First-principles data

We ran optPBE-vdW on CrMnSb2O8 [Cmmm] (+0.75% shear strain between [010] and [100]) and found that its density of states within about 0.4 eV of the Fermi level is 0.192 states/eV per atom, its spin polarisation near the Fermi level is 55.71 % and its largest spin moment on one atom is 3.510 μB.
When Nb14S5 [Pnma] is calculated with r2SCAN, the resistivity times mean free path along worst axis is 50.4 ×10⁻¹⁶ Ω m².
When KTiF4 [Pnma] is calculated with r2SCAN+U, the distance to the next valence band of its spin is 0.00 eV.
We ran HSE06 + SOC on p-type transport in C2H10Li2N2O8S2 [C2/c] (remark: The holes are so heavy that they may hop rather than move in bands, which the calculation assumes) and found that its Seebeck coefficient at 600 K (doping 1e+18 per cm³) is 887 μV/K, its Seebeck coefficient at 600 K (doping 1e+19 per cm³) is 688 μV/K, its Seebeck coefficient at 600 K (doping 1e+20 per cm³) is 490 μV/K and its Seebeck coefficient at 600 K (doping 1e+21 per cm³) is 292 μV/K.